Calculated properties

crystal & space group & system & functional & remark & result \\
\hline
orthorhombic AlZn$_{2}$O$_{2}$N & Cmc2$_{1}$ & In$_{Zn}$ & r2SCAN with HSE06 band edges & further charges may be stable & unpaired electron number in the q = +1 state 0.00; unpaired electron number in the q = 0 state 1 \\
BaAl(BO3)F2 & P-62c & B vacancy & r2SCAN with HSE06 band edges & - & unpaired electron number in the q = +2 state 1; unpaired electron number in the q = +1 state 0.00; unpaired electron number in the q = -1 state 0.00; unpaired electron number in the q = -2 state 1; unpaired electron number in the q = -3 state 0.00 \\
orthorhombic Cd$_{2}$HgS$_{3}$ & Cmc2$_{1}$ & V$_{Cd}$ & r2SCAN+rVV10 with HSE06 band edges & - & unpaired electron number in the q = +4 state 0.00; unpaired electron number in the q = +3 state 1; unpaired electron number in the q = +2 state 0.00; unpaired electron number in the q = 0 state 0.00; unpaired electron number in the q = -2 state 0.00 \\
Zn2GaO2N & Cmc21 & Ni on Zn's site & r2SCAN with HSE06 band edges & further charges may be stable & unpaired electron number in the q = +1 state 3; unpaired electron number in the q = 0 state 2 \\
Cu2P7 & C2/m & P vacancy, site 8j at 0.02 0.25 0.58 & r2SCAN with HSE06 band edges & further charges may be stable & unpaired electron number in the q = 0 state 1; unpaired electron number in the q = -1 state 0.00 \\
SbPO4 & P21/m & S on O's site, site 2e at 0.39 0.25 0.55 & r2SCAN+rVV10 with HSE06 band edges & further charges may be stable & unpaired electron number in the q = +1 state 1; unpaired electron number in the q = 0 state 0.00 \\
alpha-alumina & - & Rh$_{Al}$ & r2SCAN with HSE06 band edges & further charges may be stable & unpaired electron number in the q = +3 state 3; unpaired electron number in the q = +2 state 2; unpaired electron number in the q = +1 state 1; unpaired electron number in the q = 0 state 0.00; unpaired electron number in the q = -1 state 1; unpaired electron number in the q = -2 state 2 \\
trigonal SnTi$_{2}$O$_{6}$ & P$\bar{3}$1m & V$_{Ti}$ & r2SCAN with HSE06 band edges & further charges may be stable & unpaired electron number in the q = +1 state 1; unpaired electron number in the q = 0 state 0.00; unpaired electron number in the q = -2 state 0.00; unpaired electron number in the q = -4 state 0.00 \\
tetragonal Al$_{2}$CuAgS$_{4}$ & I$\bar{4}$2m & S$_{i}$ & r2SCAN with HSE06 band edges & - & unpaired electron number in the q = +1 state 1; unpaired electron number in the q = 0 state 0.00; unpaired electron number in the q = -1 state 1; unpaired electron number in the q = -2 state 0.00 \\
rhombohedral magnesium metastannate & R3c & vanadium substitutional on Sn & r2SCAN with HSE06 band edges & - & unpaired electron number in the q = +1 state 0.00; unpaired electron number in the q = 0 state 1; unpaired electron number in the q = -1 state 2 \\
orthorhombic MgBa$_{2}$As$_{2}$ & Cmc2$_{1}$ & V$_{Mg}$ & r2SCAN+rVV10 with HSE06 band edges & - & unpaired electron number in the q = -1 state 1; unpaired electron number in the q = -2 state 0.00 \\
HfW2O8 & P213 & F on O's site, site 4a at 0.48 0.48 0.48 & r2SCAN with HSE06 band edges & further charges may be stable & unpaired electron number in the q = +1 state 0.00; unpaired electron number in the q = 0 state 1 \\
orthorhombic silica & C222$_{1}$ & Al$_{Si}$ & r2SCAN with HSE06 band edges & further charges may be stable & unpaired electron number in the q = 0 state 1; unpaired electron number in the q = -1 state 0.00 \\
monoclinic PdZnLa$_{2}$O$_{6}$ & P2$_{1}$/c & V$_{La}$ & r2SCAN with HSE06 band edges & - & unpaired electron number in the q = 0 state 1; unpaired electron number in the q = -1 state 0.00; unpaired electron number in the q = -2 state 1; unpaired electron number in the q = -3 state 0.00 \\
orthorhombic Y$_{2}$TeSe$_{2}$ & Immm & V$_{Te}$ & r2SCAN+rVV10 with HSE06 band edges & further charges may be stable & unpaired electron number in the q = +2 state 0.00; unpaired electron number in the q = +1 state 1; unpaired electron number in the q = 0 state 0.00 \\
2H-tungsten diselenide & - & vanadium substitutional on W & r2SCAN+rVV10 with HSE06 band edges & - & unpaired electron number in the q = 0 state 1; unpaired electron number in the q = -1 state 0.00 \\